Simulation summary

Within MACE-MPA-0 (machine-learned potential), rhombohedral KNbO3 (space group R3m) is found to have a volume of the unit cell (hexagonal axes) of 205.8 Å³ and a number of formula units Z of 3.
Within DFT-r2SCAN, Ag4ZnIn intermetallic (space group P4/mmm, No. 123) is found to have a volume of the unit cell (6 atoms) of 105.5 Å³.